First-principles data

With MS2, we obtain for Ca3Nb2O8 (R-3m) a volume of the conventional unit cell (hexagonal axes) of 567.2 Å³ and a number of atoms in the cell of 39.

Calculations on Ba₄PdRh₇Cd₄ (Cm) with DFT (PBEsol) yield a cell volume V of 793.0 Å³ and a number of formula units Z of 2.

With DFT (r2SCAN), we obtain for Ti4ZnInC2 (P-6m2) a cell volume (8 atoms) of 114.9 Å³.

With DFT (r2SCAN), we obtain for H₄FeNBr₃ (P6₃) a cell volume V (18 atoms) of 306.2 Å³.

With PET-OMAD-S (machine-learned potential), we obtain for Sc₂BiSb (P4/mmm) a cell volume of 101.0 Å³ and a number of formula units Z of 1.

Calculations on Y6CoBi2 (Imm2) with r2SCAN+rVV10 yield a cell volume of 1001 Å³ and a number of atoms in the cell of 36.

Calculations on LiVF₃ (R-3) with DFT (PBEsol) yield a volume of the conventional unit cell (hexagonal axes, Z = 6) of 303.8 Å³ and a volume per atom of 10.13 Å³.

With DFT (PBEsol), we obtain for Ba₂SnTiO₆ (P4/mmm) a conventional cell volume (10 atoms) of 134.2 Å³.